First-principles data

Q: What does DFT (r2SCAN) give for a neutral missing Ga atom (v_Ga) in GaGd3O6 (Cmc21) (at the Ga-rich extreme)?
A: The formation energy before relaxation is 9.62 eV and the change in net magnetisation is 1 μ_B.

Task: estimate the DFT (r2SCAN) result for a neutral missing Te atom (v_Te) in Gd2ZnS2O14Te2 (P-1) (at the Te-rich extreme).
Answer: formation energy before relaxation 10.06 eV and change in net magnetisation 0.0 μ_B

Task: estimate the DFT (r2SCAN) result for a neutral missing Ag atom (v_Ag) in Ag7Ca2 (Cmcm) (8g site at (0.25, 0.92, 0.25), under Ag-rich conditions).
Answer: formation energy before relaxation 0.86 eV and change in net magnetisation 0.0 μ_B

Task: estimate the DFT (r2SCAN) result for a neutral missing Y atom (v_Y) in In5RhY3 (P-62m) (at the Y-rich extreme).
Answer: formation energy before relaxation 3.69 eV and change in net magnetisation 0.0 μ_B

Task: estimate the DFT (r2SCAN) result for a neutral missing Sc atom (v_Sc) in WSc6O12 (R-3) (at the Sc-rich extreme).
Answer: formation energy before relaxation 15.49 eV and change in net magnetisation 1 μ_B

Q: What does DFT (r2SCAN) give for a neutral Ca vacancy in Ca2AuN (Cmcm) (site 4c at 0 0.28 0.25, Ca-rich)?
A: The formation energy before relaxation is 5.81 eV.

Task: estimate the DFT (r2SCAN) result for a neutral missing O atom (v_O) in WIn6O12 (R-3) (18f site at (0.02, 0.22, 0.39), O-rich conditions).
Answer: formation energy before relaxation 4.47 eV and change in net magnetisation 0.0 μ_B

Task: estimate the DFT (r2SCAN) result for a neutral missing N atom (v_N) in filled β-Mn-type Pd2Mo3N (at the N-rich extreme).
Answer: formation energy before relaxation 2.92 eV and change in net magnetisation 0.0 μ_B

Task: estimate the DFT (r2SCAN) result for a neutral Ni vacancy in Ni3Sn4 (R-3m) (site 6c at 0 0 0.1, Ni-rich).
Answer: formation energy before relaxation 1.11 eV and change in net magnetisation 0.0 μ_B

Q: What does r2SCAN+U give for a neutral missing O atom (v_O) in cubic perovskite FeBaO3 (at the O-rich extreme)?
A: The formation energy before relaxation is 1.71 eV and the change in net magnetisation is 1.7 μ_B.

Q: What does DFT (r2SCAN) give for a neutral missing Sc atom (v_Sc) in ScBiCa2O6 (P21/c) (at the Sc-rich extreme)?
A: The formation energy before relaxation is 15.83 eV and the change in net magnetisation is 1 μ_B.

Task: estimate the DFT (r2SCAN) result for a neutral Fe vacancy in FeB (Cmcm) (Fe-rich).
Answer: formation energy before relaxation 1.97 eV and change in net magnetisation -2.3 μ_B

Task: estimate the DFT (r2SCAN) result for a neutral missing Si atom (v_Si) in Co4Zr4Si7 (I4/mmm) (under Si-rich conditions, 8i site with fractional coordinates 0.41, 0, 0).
Answer: formation energy before relaxation 2.35 eV and change in net magnetisation 0.0 μ_B

Task: estimate the DFT (r2SCAN) result for a neutral missing Si atom (v_Si) in Ti3SiN (Cmcm) (at the Si-rich extreme).
Answer: formation energy before relaxation 3.55 eV

Task: estimate the DFT (r2SCAN) result for a neutral missing K atom (v_K) in PtK3H5 (P4/mbm) (4h position, fractional coordinates 0.18, 0.68, 0.5, under potassium-rich conditions).
Answer: formation energy before relaxation 3.73 eV

Q: What does DFT (r2SCAN) give for a neutral Ti vacancy in Ti3Ge (I-4) (site 8g at 0.18 0.72 0.49, Ti-rich)?
A: The formation energy before relaxation is 2.81 eV and the change in net magnetisation is 3.2 μ_B.

Task: estimate the DFT (r2SCAN) result for a neutral missing Rh atom (v_Rh) in RhScSr3O6 (R-3c) (at the Rh-rich extreme).
Answer: formation energy before relaxation 7.01 eV

Q: What does DFT (r2SCAN) give for a neutral In vacancy in Cu2ZnIn2S5 (Cm) (site 2a at 0.8 0 0.82, In-rich)?
A: The formation energy before relaxation is 2.94 eV.

Q: What does r2SCAN+rVV10 give for a neutral missing Bi atom (v_Bi) in ordered CaMg0.5Zn0.5Bi2 (I-4m2) (Wyckoff position 4f at (0, 0.5, 0.5), in the Bi-rich limit)?
A: The formation energy before relaxation is 0.94 eV.

Task: estimate the DFT (r2SCAN) result for a neutral missing In atom (v_In) in InPtLa (P-62m) (at the In-rich extreme).
Answer: formation energy before relaxation 2.05 eV and change in net magnetisation 0.0 μ_B

Q: What does DFT (r2SCAN) give for a neutral missing Ba atom (v_Ba) in Cu3BaO4 (Cmmm) (at the Ba-rich extreme)?
A: The formation energy before relaxation is 7.58 eV and the change in net magnetisation is 0.0 μ_B.

Task: estimate the DFT (r2SCAN) result for a neutral missing La atom (v_La) in SnNi5La (P63/mmc) (lattice site 2a (0 0 0), μ_La at the La-rich limit).
Answer: formation energy before relaxation 4.28 eV

Task: estimate the DFT (r2SCAN) result for a neutral Co vacancy in D03 Fe3Co (Fm-3m) (Co-rich).
Answer: formation energy before relaxation 3.28 eV and change in net magnetisation -1.7 μ_B

Task: estimate the DFT (r2SCAN) result for a neutral missing Co atom (v_Co) in InCo2Y (Pmma) (2e (0.25, 0, 0.92), Co-rich environment).
Answer: formation energy before relaxation 1.28 eV and change in net magnetisation 2.8 μ_B

Task: estimate the DFT (r2SCAN) result for a neutral Ni vacancy in Co3NiSi8 (Pm-3m) (Ni-rich).
Answer: formation energy before relaxation 2.63 eV and change in net magnetisation 0.0 μ_B

Q: What does r2SCAN+rVV10 give for a neutral Br vacancy in Pr3CBr5 (P-1) (site 2i at 0.36 0.98 0.79, Br-rich)?
A: The formation energy before relaxation is 4.07 eV and the change in total magnetization ΔM (4f moments not counted) is 1 μ_B.

Q: What does DFT (r2SCAN) give for a neutral missing Y atom (v_Y) in Y3C4 (P4/mnc) (under Y-rich conditions, 16i site with fractional coordinates 0.1, 0.71, 0.15)?
A: The formation energy before relaxation is 5.90 eV.

Task: estimate the DFT (r2SCAN) result for a neutral O vacancy in SrSnO3 (Imma) (site 8g at 0.25 0.04 0.25, O-rich) (remark: Another defect let the crystal relax to a form that is 3 meV per atom lower, so the crystal is unstable at 0 K, and these numbers are for the undistorted form).
Answer: formation energy before relaxation 4.91 eV and change in net magnetisation 0.0 μ_B

Q: What does r2SCAN+rVV10 give for a neutral missing Te atom (v_Te) in Sb2TeSe2 (R3m) (at the Te-rich extreme)?
A: The formation energy before relaxation is 1.82 eV and the change in net magnetisation is 0.0 μ_B.

Q: What does DFT (r2SCAN) give for a neutral missing Y atom (v_Y) in orthorhombic perovskite GaYO3 (at the Y-rich extreme)?
A: The formation energy before relaxation is 15.57 eV and the change in net magnetisation is 1 μ_B.

Task: estimate the DFT (r2SCAN) result for a neutral missing B atom (v_B) in tau-Co21Zr2B6 (at the B-rich extreme).
Answer: formation energy before relaxation 2.13 eV and change in net magnetisation 1 μ_B

Task: estimate the DFT (r2SCAN) result for a neutral missing Ag atom (v_Ag) in ordered AgBSe0.5S1.5 (C2) (at the Ag-rich extreme).
Answer: formation energy before relaxation 0.69 eV